First-principles data

compound, symmetry, system, method, remark, energy of substitution [eV]
Au2Cu2Sn, I4mm, "Pt substituting for Au (10-fold site), 1 in 10", DFT-HSE06, doubtful: it includes the strain energy of another functional's geometry, -0.5
CrSeBr, -, "Sb dopant on a Se site in a sheet, 1/12 substitution", PET-OMat-S (machine-learned potential), -, 1.9
Pt2In3, P-3m1, "Sb dopant on an In site (6-fold site), 1/18 substitution", DFT-HSE06, doubtful: it includes the strain energy of another functional's geometry, 1.0
CuAu-type CuInS2, -, "Zn dopant on an In site, 1/8 substitution", r2SCAN+rVV10, -, -0.1